Simulation summary

Compound  Symmetry  Functional  Wavelength (dip in reflectance) [nm]  Reflectance (dip in reflectance) [%]
Nb4TaBa2O9  P4/mmm  DFT-r2SCAN  480  21